| compound | method | remark | result |
|---|---|---|---|
| GeSb2Te4(0001) [R-3m]/AlP(110) [F-43m] interface | r2SCAN+rVV10 with HSE06 band edges | - | valence band offset of GeSb2Te4 with respect to AlP 0.973 eV; conduction band offset of GeSb2Te4 with respect to AlP -1.06 eV |
| ZnGeAs2(100) [I-42d]/ZnSiAs2(100) [I-42d] interface, lattice match 3 | r2SCAN+rVV10 | not checked against measurements | valence band offset of ZnGeAs2 with respect to ZnSiAs2 0.22 eV; conduction band offset of ZnGeAs2 with respect to ZnSiAs2 -0.51 eV |
| BaAl2Te4(100) [P4/nbm]/TiO2(110) [P42/mnm] interface | r2SCAN+rVV10 with HSE06 band edges | - | valence band offset of BaAl2Te4 with respect to TiO2 2.60 eV; conduction band offset of BaAl2Te4 with respect to TiO2 1.24 eV |
| MoTe2(0001) [P63/mmc]/Cu2O(111) [Pn-3m] interface | r2SCAN+rVV10 with HSE06 band edges | - | valence band offset of MoTe2 with respect to Cu2O 0.0358 eV; conduction band offset of MoTe2 with respect to Cu2O -0.708 eV |
| WSe2(0001) [P63/mmc]/GaSb(111)A [F-43m] interface | r2SCAN+rVV10 with HSE06 band edges | - | valence band offset of WSe2 with respect to GaSb -1.01 eV; conduction band offset of WSe2 with respect to GaSb -0.21 eV |
| SnF3(110) [Fm-3m]/InAs(110) [F-43m] interface, lattice match 2 | r2SCAN+rVV10 with HSE06 band edges | - | valence band offset of SnF3 with respect to InAs -2.85 eV; conduction band offset of SnF3 with respect to InAs 0.832 eV |
| CdTe(100) [F-43m]/PbS(100) [Fm-3m] interface | r2SCAN+rVV10 with HSE06 band edges | - | valence band offset of CdTe with respect to PbS -0.0606 eV |
| CdSnP2(100) [I-42d]/InGaP2(001) [P-4m2] [zincblende (100)] interface, lattice match 4 | r2SCAN+rVV10 | not checked against measurements | valence band offset of CdSnP2 with respect to InGaP2 0.02 eV; conduction band offset of CdSnP2 with respect to InGaP2 -0.53 eV |
| F-43m BN(110) on Pmc21 AlGaN2(100) [wurtzite (11-20)] | r2SCAN+rVV10 with HSE06 band edges | - | valence band offset of BN with respect to AlGaN2 -0.29 eV; conduction band offset of BN with respect to AlGaN2 1.12 eV |
| InAs(110) [F-43m]/SnSe(100) [Pnma] interface | r2SCAN+rVV10 with HSE06 band edges | - | valence band offset of InAs with respect to SnSe 0.322 eV; conduction band offset of InAs with respect to SnSe -0.370 eV |
| AlInAs2(100) [P-4m2] [zincblende (110)]/LaLuO3(100) [Pnma] interface, lattice match 3 | r2SCAN+rVV10 with HSE06 band edges | - | valence band offset of AlInAs2 with respect to LaLuO3 2.83 eV; conduction band offset of AlInAs2 with respect to LaLuO3 -2.33 eV |
| NaRhO2(0001) [R-3m]/Ba4As2O(001) [I4/mmm] interface | r2SCAN+rVV10 with HSE06 band edges | - | valence band offset of NaRhO2 with respect to Ba4As2O -0.62 eV; conduction band offset of NaRhO2 with respect to Ba4As2O 1.49 eV |